Computed values

* orthorhombic CClF3 (space group Cmc21), at 1 GPa: DFT-LDA computed smallest direct gap 6.719 eV
* PtGeSe4 (space group C2/m): r2SCAN+rVV10 exfoliation energy 22.0 meV/Å², exfoliation energy 84 meV/atom, layer ionisation energy 5.69 eV